First-principles data

Crystal, Space group, Case, Theory, Remark, Result
Cs3LiTi7O16, "P1, triclinic", oxygen interstitial, DD-RSH-CAM, -, (2+/+) thermodynamic transition level above the valence band edge 1.60 eV; (2+/+) thermodynamic transition level below the conduction band edge 4.67 eV; (+/0) thermodynamic transition level above the valence band edge 2.71 eV; (+/0) thermodynamic transition level below the conduction band edge 3.56 eV; (0/2−) thermodynamic transition level above the valence band edge 3.63 eV; (0/2−) thermodynamic transition level below the conduction band edge 2.64 eV
Ba4Ta2O9, "P6_3/m, hexagonal", hydrogen interstitial, HSE06 hybrid DFT, -, (+/−) thermodynamic transition level above the valence band edge 3.57 eV; (+/−) thermodynamic transition level below the conduction band edge 2.02 eV
Ca3SiO, Imma, B on Si's site, r²SCAN with HSE06 band edges, -, (0/−) thermodynamic transition level above the valence band edge 0.14 eV; (0/−) thermodynamic transition level below the conduction band edge 0.44 eV
SrSc2F8, "C2/m, monoclinic", strontium interstitial, r²SCAN with HSE06 band edges, further charges may be stable, (2+/+) thermodynamic transition level above the valence band edge 6.96 eV; (2+/+) thermodynamic transition level below the conduction band edge 1.14 eV
Sr3Al2As4, "C2/c, monoclinic", "arsenic-site vacancy, Wyck. 8f, x/a = 0.16, y/b = 0.08, z/c = 0.57", DD-RSH-CAM, further charges may be stable, (3+/2+) thermodynamic transition level above the valence band edge 0.19 eV; (3+/2+) thermodynamic transition level below the conduction band edge 1.72 eV; (2+/+) thermodynamic transition level above the valence band edge 0.28 eV; (2+/+) thermodynamic transition level below the conduction band edge 1.63 eV; (+/0) thermodynamic transition level above the valence band edge 1.25 eV; (+/0) thermodynamic transition level below the conduction band edge 0.66 eV
beta-Ga2O3, C2/m, N on O's site next to a vacancy of Ga, PBE0, N_O–v_Ga can rearrange into a lower defect, (4+/3+) thermodynamic transition level above the valence band edge 2.11 eV
Ag3TaS4, "P-43m, cubic", sulfur-site vacancy, DD-RSH-CAM, -, (+/0) thermodynamic transition level above the valence band edge 0.14 eV; (+/0) thermodynamic transition level below the conduction band edge 3.58 eV; (0/−) thermodynamic transition level above the valence band edge 3.32 eV; (0/−) thermodynamic transition level below the conduction band edge 0.40 eV
LuY3O6, "C2, monoclinic", yttrium interstitial, r²SCAN with HSE06 band edges, further charges may be stable, (3+/2+) thermodynamic transition level above the valence band edge 3.91 eV; (3+/2+) thermodynamic transition level below the conduction band edge 1.69 eV; (2+/0) thermodynamic transition level above the valence band edge 4.47 eV; (2+/0) thermodynamic transition level below the conduction band edge 1.12 eV; (0/−) thermodynamic transition level above the valence band edge 5.06 eV; (0/−) thermodynamic transition level below the conduction band edge 0.53 eV
amorphous AlN, -, "F on N's site, mean over sites", HSE06 hybrid DFT, this method failed its lab check in oxides; a learned potential made the glass; the carrier often lies away from the defect, (2+/0) thermodynamic transition level above the valence band edge 2.33 eV; (2+/0) thermodynamic transition level below the conduction band edge 1.19 eV
MgHfN2, I41/amd, Al on Hf's site, r²SCAN with HSE06 band edges, -, (0/−) thermodynamic transition level above the valence band edge 0.01 eV; (0/−) thermodynamic transition level below the conduction band edge 1.78 eV
rhombohedral SmOF, -, samarium interstitial, DD-RSH-CAM, 4f levels left out, (3+/2+) thermodynamic transition level above the valence band edge 4.90 eV; (3+/2+) thermodynamic transition level below the conduction band edge 3.09 eV; (2+/+) thermodynamic transition level above the valence band edge 5.30 eV; (2+/+) thermodynamic transition level below the conduction band edge 2.70 eV; (+/0) thermodynamic transition level above the valence band edge 6.39 eV; (+/0) thermodynamic transition level below the conduction band edge 1.61 eV
amorphous Si2N2O, -, "hydrogen on the nitrogen site, arithmetic mean over sites", r2SCAN meta-GGA, the same calculation in HSE06 failed its lab check in oxides; a learned potential made the glass, (2+/+) thermodynamic transition level above the valence band edge 0.88 eV; (+/0) thermodynamic transition level above the valence band edge 0.85 eV; (0/−) thermodynamic transition level above the valence band edge 3.07 eV; (2+/0) thermodynamic transition level above the valence band edge 0.86 eV
Cd5SeS4, R3m, "Li on Cd's site, site 3a at 0 0 0.4", DD-RSH-CAM, further charges may be stable, (+/−) thermodynamic transition level above the valence band edge 0.51 eV; (+/−) thermodynamic transition level below the conduction band edge 1.71 eV
defect chalcopyrite HgAl2Se4, I-4, F on Se's site, r²SCAN with HSE06 band edges, -, (+/−) thermodynamic transition level above the valence band edge 1.83 eV; (+/−) thermodynamic transition level below the conduction band edge 0.58 eV
HfZrO4, Pc, "Si on Hf's site next to Ta on Hf's site, an ordered alloy", PBE0, some electrons of Si_Hf–Ta_Hf(-2) may be the host's own; some electrons of Si_Hf–Ta_Hf(-4) may be the host's own; Si_Hf–Ta_Hf(-4) may not be converged, (2−/4−) thermodynamic transition level above the valence band edge 5.72 eV
Y2(CN2)3, "R-3c, rhombohedral", sulfur on the nitrogen site, r²SCAN with HSE06 band edges, -, (+/−) thermodynamic transition level above the valence band edge 3.06 eV; (+/−) thermodynamic transition level below the conduction band edge 2.16 eV; (−/2−) thermodynamic transition level above the valence band edge 4.76 eV; (−/2−) thermodynamic transition level below the conduction band edge 0.46 eV
antifluorite Mg2Ge, -, gallium on the germanium site, r²SCAN with HSE06 band edges, -, (0/−) thermodynamic transition level above the valence band edge 0.02 eV; (0/−) thermodynamic transition level below the conduction band edge 0.49 eV
t-ZrO2, -, sulfur on the oxygen site, r²SCAN with HSE06 band edges, further charges may be stable, (2+/0) thermodynamic transition level above the valence band edge 2.55 eV; (2+/0) thermodynamic transition level below the conduction band edge 3.16 eV
Ca3Al2O6, "I4/mmm, tetragonal", "oxygen-site vacancy, on the 8g position, fractional coordinates 0, 0.5, 0.08", r²SCAN with HSE06 band edges, -, (2+/+) thermodynamic transition level above the valence band edge 2.84 eV; (2+/+) thermodynamic transition level below the conduction band edge 1.37 eV; (+/0) thermodynamic transition level above the valence band edge 3.08 eV; (+/0) thermodynamic transition level below the conduction band edge 1.13 eV; (0/−) thermodynamic transition level above the valence band edge 3.52 eV; (0/−) thermodynamic transition level below the conduction band edge 0.68 eV
BaMgO2, "Cmcm, orthorhombic", "nitrogen on the oxygen site, 4c site (0, 0.69, 0.25)", HSE06 hybrid DFT, -, (+/0) thermodynamic transition level above the valence band edge 1.25 eV; (+/0) thermodynamic transition level below the conduction band edge 3.44 eV; (0/−) thermodynamic transition level above the valence band edge 2.55 eV; (0/−) thermodynamic transition level below the conduction band edge 2.14 eV
Zn8TeSe7, F-43m, "Se on Zn's site, site 16e at 0.13 0.13 0.13", HSE06 hybrid DFT, further charges may be stable, (2+/+) thermodynamic transition level above the valence band edge 0.22 eV; (2+/+) thermodynamic transition level below the conduction band edge 1.85 eV; (+/0) thermodynamic transition level above the valence band edge 0.41 eV; (+/0) thermodynamic transition level below the conduction band edge 1.67 eV; (0/2−) thermodynamic transition level above the valence band edge 1.75 eV; (0/2−) thermodynamic transition level below the conduction band edge 0.33 eV
Sr6Al7O16F, "I-42d, tetragonal", "fluorine-on-oxygen antisite, Wyck. 16e, frac. coords [0.07, 0.19, 0.31]", HSE06 hybrid DFT, -, (+/−) thermodynamic transition level above the valence band edge 4.89 eV; (+/−) thermodynamic transition level below the conduction band edge 0.37 eV
α-CuInSe2, -, tin on the indium site, HSE06 hybrid DFT, further charges may be stable, (+/0) thermodynamic transition level above the valence band edge 0.86 eV; (+/0) thermodynamic transition level below the conduction band edge 0.00 eV
monoclinic HfO2, "P2_1/c, monoclinic", barium–lithium complex (Ba_Hf–Li_i), r2SCAN meta-GGA, at or just beyond a band edge in HSE06, (−/3−) thermodynamic transition level above the valence band edge 4.85 eV